Calculated properties

Rb2CuPtO4 (Cmmm) by r²SCAN → volume of the unit cell (16 atoms) 236.2 Å³
TiIrCoCu (F-43m) by MS-PBEl → unit cell volume (16 atoms) 209.4 Å³, volume per atom 13.09 Å³
RbAlGeBr6 (P312) by MS0 → cell volume (9 atoms) 317.8 Å³
chromium diantimonide (Pnn2) by GGA-PBEsol → unit cell volume (Z = 2) 131.5 Å³, volume per atom 21.92 Å³
hafnium(IV) nitride (Cmcm) by r²SCAN → volume of the conventional unit cell (28 atoms) 332.4 Å³
Cu2ZnSiSTe3 (Cm) by optB88-vdW → unit cell volume 400.1 Å³, number of formula units Z 2
Bi3O4Cl (C2/c) by r2SCAN+rVV10 → unit cell volume 592.3 Å³, number of atoms in the cell 32
xenon (Fmmm) by PET-OMat-S+D3(BJ) (machine-learned potential) → conventional cell volume (8 atoms) 546.0 Å³
IrAg7 (Fm-3m) by HSE → volume of the conventional unit cell (32 atoms) 544.9 Å³
Cd2HfZrO6 (Fm-3m) by GGA-PBEsol → unit cell volume 541.4 Å³, number of formula units Z 4, volume per atom 13.53 Å³
indium(III) antimonide (Cmcm) by GGA-PBEsol → conventional cell volume (24 atoms) 647.1 Å³
K2Li2STe (P4mm) by r²SCAN → volume of the unit cell (6 atoms) 154.4 Å³